Simulation summary

rVV10+SOC run on FeC2N2S2 (space group P-1) finished: magnetic moment per formula unit = 0.00 μB
DFT (r2SCAN) run on SrZrF6 (space group Cmme) finished: net moment per formula unit = 0.00 μB
r2SCAN+U run on GeMo7Si16O48 (space group No. 3) (remark: the magnetic order is undecided) finished: total spin moment per formula unit = 6.00 μB
r2SCAN+rVV10 run on K3F7 (space group No. 12) finished: total spin moment = 0.00 μB/formula unit
r2SCANh run on TlGaO2 (space group No. 46) finished: total spin moment = 0.00 μB per formula unit
DFT (r2SCAN) run on NaFe(SeO4)2 (space group No. 12) finished: net magnetic moment = 0.00 μB per formula unit
r2SCAN+rVV10 run on BGGS (space group No. 1) finished: total spin moment = 0.00 μB/formula unit
HISS run on Co3NiAl2 (space group No. 8) (remark: another spin order may be lower) finished: net moment = 6.04 μB/formula unit